BaAuRhP2 (I-4m2) was studied in PET-OMat-S (machine-learned potential), where its unit cell volume equals 217.3 Å³, its number of formula units Z equals 2 and its volume per atom equals 21.73 Å³.